DFT results

DFT-r2SCAN predicts that B2 MgHg has a unit cell volume of 41.08 Å³, a number of formula units Z of 1 and a volume per atom of 20.54 Å³.
DFT-r2SCAN gives LiCaGaN2 in P21/c, no. 14 a unit cell volume of 234.2 Å³ and a number of formula units Z of 4.
rev-vdW-DF2 predicts that TiMoTe4 in P-6m2 has a unit cell volume of 156.6 Å³, a number of formula units Z of 1 and a volume per atom of 26.10 Å³.
DFT (LDA) predicts that MoIrPt in I4mm has a unit cell volume of 87.31 Å³, a number of formula units Z of 2 and a volume per atom of 14.55 Å³.
DFT-PBEsol gives NiGa in P213, no. 198 a unit cell volume (8 atoms) of 97.20 Å³.
PET-OMAD-S (machine-learned potential) predicts that Zr3Rh2Ga4 in P-6, no. 174 has a unit cell volume (9 atoms) of 151.5 Å³.
MACE-MPA-0 (machine-learned potential) gives zinc-blende SiGe in F-43m a unit cell volume of 173.6 Å³, a number of formula units Z of 4 and a volume per atom of 21.70 Å³.
DFT-r2SCAN gives Ce3SnO8 in C2/m, no. 12 a unit cell volume of 308.2 Å³, a number of formula units Z of 2 and a volume per atom of 12.84 Å³.
DFT-PBEsol gives MoZr5N5 in C2/m a unit cell volume (Z = 2) of 274.5 Å³.
BEEF-vdW predicts that B1 LaTe has a unit cell volume of 277.5 Å³, a number of formula units Z of 4 and a volume per atom of 34.68 Å³.
DFT-r2SCAN gives Mn5PtNi4 in P4/mmm, no. 123 a unit cell volume (Z = 1) of 129.4 Å³.
PBE+U predicts that KNaMnF6 in P321, no. 150 has a unit cell volume of 446.6 Å³ and a number of formula units Z of 3.
r2SCAN+U gives MnPdF4 in I41md, no. 109 a unit cell volume (24 atoms) of 326.4 Å³.
DFT-PBEsol gives MoCo2 in Fd-3m, no. 227 a unit cell volume (Z = 8) of 278.2 Å³.
DFT-r2SCAN predicts that MgHg4STe4 in Cm has a unit cell volume of 664.8 Å³, a number of formula units Z of 2 and a volume per atom of 33.24 Å³.
r2SCAN+SOC predicts that Hf2CS MAX phase in P63/mmc, no. 194 has a unit cell volume (8 atoms) of 118.6 Å³.
DFT-r2SCAN predicts that LiK2F6 in P-62m, no. 189 has a unit cell volume (9 atoms) of 123.8 Å³ and a volume per atom of 13.76 Å³.
DFT-PBE predicts that InNa2AgO2 in I4mm, no. 107 has a unit cell volume of 217.3 Å³, a number of formula units Z of 2 and a volume per atom of 18.11 Å³.
DFT-r2SCAN gives SrSnN2 in Pna21 a unit cell volume (16 atoms) of 281.0 Å³.
DFT-r2SCAN predicts that Rh4CuAl5 in P4/mmm, no. 123 has a unit cell volume of 131.5 Å³ and a number of atoms in the cell of 10.
optB88-vdW gives orthorhombic PdS2 in Pbca, no. 61 a unit cell volume of 236.4 Å³ and a number of atoms in the cell of 12.
DFT (LDA) gives ordered GaP0.5As0.5 in F-43m, no. 216 a unit cell volume of 1328 Å³, a number of atoms in the cell of 64 and a volume per atom of 20.75 Å³.
r2SCAN+D3(BJ) gives TiAs2O6F2 in P-3, no. 147 a unit cell volume of 152.6 Å³ and a number of atoms in the cell of 11.
DFT-r2SCAN predicts that MgV3O4 in P-4m2, no. 115 has a unit cell volume of 78.08 Å³, a number of atoms in the cell of 8 and a volume per atom of 9.760 Å³.
DFT-HSE06 gives HgZnSeS in R3m a unit cell volume (hexagonal axes) of 294.0 Å³ and a number of atoms in the cell of 12.
DFT-PBEsol predicts that InGaO3 in R3c has a unit cell volume (hexagonal axes) of 331.9 Å³ and a number of formula units Z of 6.
DFT-r2SCAN gives NaIn5S8 in F-43m a unit cell volume (56 atoms) of 1318 Å³.
DFT-PBE gives HInO2 in Pmn21, no. 31 a unit cell volume (Z = 2) of 83.24 Å³.
DFT-PBEsol gives Ca2ZrTiO6 in P4/mmm a unit cell volume of 125.4 Å³, a number of formula units Z of 1 and a volume per atom of 12.54 Å³.
EAM (force field) gives TiCo2Ni in P4/mmm, no. 123 a unit cell volume (4 atoms) of 49.98 Å³ and a volume per atom of 12.50 Å³.
DFT-r2SCAN gives Ca2RuAsO6 in C2/m, no. 12 a unit cell volume (Z = 2) of 220.9 Å³.
WC gives Mg3ZnO4 in P-43m, no. 215 a unit cell volume of 96.99 Å³ and a number of formula units Z of 1.